First-principles data

Within r²SCAN, siderite (iron(II) carbonate) (space group R-3c) is found to have a volume of the conventional unit cell (hexagonal axes, 30 atoms) of 289.5 Å³ and a volume per atom of 9.650 Å³.

Within HSE06, the beryllium lead sulfide BePb3S4 (space group I-42m) is found to have a unit cell volume (Z = 2) of 460.6 Å³.

the tantalum iron boride TaFeB (space group P-62m) was studied in r²SCAN, where its unit-cell volume (Z = 3) equals 98.73 Å³ and its volume per atom equals 10.97 Å³.

the barium nickel oxide Ba3NiO4 (space group P42/mmc) was studied in r²SCAN+U, where its cell volume V equals 283.2 Å³, its number of atoms in the cell equals 16 and its volume per atom equals 17.70 Å³.

Ta4SnC2As (space group P-6m2) was studied in PBEsol, where its volume of the unit cell (8 atoms) equals 117.3 Å³ and its volume per atom equals 14.67 Å³.

Ba2PrPt (space group P4/nmm) was studied in r²SCAN+rVV10, where its unit cell volume (Z = 2) equals 355.8 Å³.

Within PET-MAD-S 1.6 (machine-learned potential), Hf4AuGaN2 (space group P-6m2) is found to have a volume of the conventional unit cell of 125.1 Å³, a number of atoms in the cell of 8 and a volume per atom of 15.64 Å³.

the cerium tin oxide Ce2SnO6 (space group P-3m1) was studied in PBEsol, where its conventional cell volume (Z = 1) equals 112.3 Å³.